First-principles data

Compound & Symmetry & Functional & Formation energy from the elements [eV/atom] \\
\hline
CuInAlGa$_{3}$O$_{8}$ & R3m, rhombohedral & r²SCAN & -2.02 \\
CsPb2NiCl8 & P-1 & r²SCAN+U+rVV10 & -1.29 \\